Computed values

Crystal  Symmetry  Theory  Result
rhombohedral SbSnTe₂  R3̄m, No. 166  DFT-r2SCAN  share of sunlight that a flat surface absorbs 20 %; plasmonic quality −ε1/ε2 at 300 nm 2.65; reflectance at 300 nm 77 %; transmittance of daylight through a film 10 nm thick 18 %; contrast of the reflectance between polarisations at 300 nm 12 points
trigonal HgN₅Si₂Ti₂  P3m1, No. 156  r2SCAN+rVV10  share of sunlight that a flat surface absorbs 49 %; plasmonic quality −ε1/ε2 at 633 nm 0.40; reflectance at 633 nm 46 %